Crystal & Symmetry & System & Functional & Remark & Result \\
\hline
silver sodium nitrite & Fdd2 & - & HSE06 & - & computed Eg 3.78 eV \\
Ni5Mn & Amm2 & - & r²SCAN & - & plasma energy 5.65 eV; RMS Fermi velocity 3.90 ×10⁵ m/s; ρλ 8.19 ×10⁻¹⁶ Ω m²; lowest free-carrier plasma energy 5.17 eV; ωp,max 6.37 eV; ρ0λ along the best axis 5.80 ×10⁻¹⁶ Ω m² \\
Cu(111) on MgTiO3(10−14) (ilmenite structure) & - & - & r2SCAN+rVV10 with HSE06 band edges & - & Ec − EF at the interface 1.19 eV \\
Sr4SiP4 & P42/nmc & - & r2SCAN+rVV10 & - & phonon contribution to the Helmholtz free energy (T = 50 K) 35 meV per atom; phonon contribution to the Helmholtz free energy (T = 100 K) 31 meV per atom; phonon contribution to the Helmholtz free energy (T = 200 K) 13 meV per atom; phonon contribution to the Helmholtz free energy (T = 298 K) -16 meV per atom; phonon contribution to the Helmholtz free energy (T = 600 K) -145 meV per atom; phonon contribution to the Helmholtz free energy (T = 1000 K) -375 meV per atom \\
Ga2RbCsH8 & R-3m & - & HSE06 & - & computed Eg (direct) 5.96 eV; computed Eg^SOC 5.65 eV \\
titania & - & vacancy-assisted diffusion of substitutional N on O sites, rutile, q = +1 & RPA+ on HSE06's orbitals & The test that the top is a first-order saddle didn't settle; this method missed its lab check & migration energy for three-dimensional diffusion 1.46 eV \\
NpAgLi2Cl8 & P-1 & 237Np Mössbauer spectroscopy & r²SCAN & - & δ(Np) relative to NpAl2 -6 mm/s \\
InCa2LiGe2 & Pnma & (100) face, terminated by LiCa over CaIn & r²SCAN & - & mean of the two principal surface stresses (tension positive) 0.7 N/m \\
Ti2Ge & Fmmm & - & PBEsol & - & density ρ 5.929 g cm⁻³; avg. NN distance rNN 2.595 Å; average distance from Ti to its 9 nearest neighbors 2.770 Å \\
Cu2Rb5KBr4 & C2/m & - & HSE06 & - & ⟨d⟩ from the Cu site to its 6 NNs 3.551 Å \\
VTiGeC & P-3m1 & - & r²SCAN & - & magnetic moment per atom 0.00 μB per atom \\
Pt2GaSi & Pmmn & - & r²SCAN & - & avg. Bader charge (Pt) -1.02 e; avg. Bader charge (Ga) 0.75 e; avg. Bader charge (Si) 1.28 e \\